DFT results

Ba6Mg7F26 (#71) was studied in r²SCAN shifted to the HSE06 gap, where its n(0) equals 1.49, its ε∞ equals 2.22, its refractive index n (λ = 589 nm) equals 1.50, its birefringence in the long-wavelength limit equals 0.005, its birefringence Δn at 589 nm equals 0.005 and its νd equals 100. Rb2PbBe2F8 (#166) was studied in r²SCAN shifted to the HSE06 gap, where its n(0) equals 1.53, its ε∞ equals 2.35, its refractive index n (λ = 589 nm) equals 1.55, its birefringence in the long-wavelength limit equals 0.009, its birefringence Δn at 589 nm equals 0.008 and its νd equals 64. Within r²SCAN+U shifted to the HSE06 gap, Ni2(O3)(SO4) (#31) is found to have a n(0) of 1.86, an ε∞ of 3.45, a refractive index n (λ = 589 nm) of 1.89, a birefringence in the long-wavelength limit of 0.146, a birefringence Δn at 589 nm of 0.156 and a νd of 30. Within r²SCAN shifted to the HSE06 gap, AcAlNpO6 (#149) is found to have a n(0) of 1.99, an ε∞ of 3.96, a refractive index n (λ = 589 nm) of 2.04, a birefringence in the long-wavelength limit of 0.088, a birefringence Δn at 589 nm of 0.099 and a νd of 28. Within r²SCAN shifted to the HSE06 gap, YBi3V4O16 (#21) is found to have a n(0) of 2.23, an ε∞ of 4.96, a refractive index n (λ = 589 nm) of 2.31, a birefringence in the long-wavelength limit of 0.224, a birefringence Δn at 589 nm of 0.259 and a νd of 19. Ba3P2 (#206) was studied in r²SCAN+rVV10 shifted to the HSE06 gap, where its n(0) equals 2.49, its ε∞ equals 6.22, its refractive index n (λ = 589 nm) equals 3.11, its photon energy at which the direct absorption coefficient reaches 1 μm⁻¹ equals 2.20 eV, its calculated offset of the absorption onset above the band gap equals 0.56 eV and its photon energy at which the direct absorption coefficient reaches 10 μm⁻¹ equals 2.33 eV. Al3Cm3Si3O12N2 (C2) was studied in r²SCAN shifted to the HSE06 gap, where its n(0) equals 1.89, its ε∞ equals 3.57, its refractive index n (λ = 589 nm) equals 1.91, its birefringence in the long-wavelength limit equals 0.020, its birefringence Δn at 589 nm equals 0.022 and its νd equals 51. Within r²SCAN+rVV10 shifted to the HSE06 gap, C18H18N4O6 (#1) is found to have a n(0) of 1.80, an ε∞ of 3.23, a refractive index n (λ = 589 nm) of 1.88, a birefringence in the long-wavelength limit of 0.314, a birefringence Δn at 589 nm of 0.412 and a photon energy at which the direct absorption coefficient reaches 1 μm⁻¹ of 2.97 eV. Within r²SCAN shifted to the HSE06 gap, ZnCrO4 (#14) is found to have a n(0) of 2.19, an ε∞ of 4.80, a refractive index n (λ = 589 nm) of 2.31, a birefringence in the long-wavelength limit of 0.031, a birefringence Δn at 589 nm of 0.035 and a νd of 14. Within r²SCAN+rVV10 shifted to the HSE06 gap, In3IBr2 (#139) is found to have a n(0) of 2.59, an ε∞ of 6.70, a refractive index n (λ = 589 nm) of 3.08, a birefringence in the long-wavelength limit of 0.011, a birefringence Δn at 589 nm of 0.141 and a photon energy at which the direct absorption coefficient reaches 1 μm⁻¹ of 1.39 eV. Rb5AgAs2 (#194) was studied in r²SCAN+rVV10 shifted to the HSE06 gap, where its n(0) equals 2.46, its ε∞ equals 6.04, its refractive index n (λ = 589 nm) equals 3.14, its birefringence in the long-wavelength limit equals 0.455, its birefringence Δn at 589 nm equals 1.220 and its photon energy at which the direct absorption coefficient reaches 1 μm⁻¹ equals 1.53 eV. Li2BaNpF8 (C2) was studied in r²SCAN shifted to the HSE06 gap, where its n(0) equals 1.51, its ε∞ equals 2.29, its refractive index n (λ = 589 nm) equals 1.52, its birefringence in the long-wavelength limit equals 0.024, its birefringence Δn at 589 nm equals 0.026 and its νd equals 75.